DFT results

Q: What does r2SCAN give for Na$_6$OBr$_4$ in R$\bar{3}$c, No. 167?
A: The hole effective mass along the c axis is 0.81 m0.

Task: estimate the HSE06 + spin-orbit coupling result for holes in BaAu2 in P6/mmm.
Answer: Seebeck coefficient S at T = 900 K and doping concentration 1e+18 cm⁻³ -16 uV/K, Seebeck coefficient S at T = 900 K and doping concentration 1e+19 cm⁻³ -16 uV/K, Seebeck coefficient S at T = 900 K and doping concentration 1e+20 cm⁻³ -16 uV/K and Seebeck coefficient S at T = 900 K and doping concentration 1e+21 cm⁻³ -15 uV/K